Simulation summary

Calculations on trigonal MoIn2S2 (P-3m1) with r2SCAN+rVV10 yield a density of 6.12 g/cm³, an energy above competing phases of 20 meV/atom, a cohesive energy of 4.07 eV/atom and a states at Fermi level of 0.21 per eV per atom.

Calculations on tetragonal GaAg2BSe4 (I-4) with r2SCAN+rVV10 yield a density of 5.87 g/cm³, an energy above competing phases of 24 meV/atom and a cohesive energy of 3.63 eV/atom.

Calculations on hexagonal Pt3Er5 (P63/mcm) with r2SCAN yield a density of 12.98 g/cm³, an energy above competing phases of 32 meV/atom and a states at Fermi level of 0.81 per eV per atom.

With r2SCAN, we obtain for tetragonal HgPdCs2H6 (I4/mmm) a density of 5.34 g/cm³, an energy above competing phases of 70 meV/atom and a cohesive energy of 2.19 eV/atom.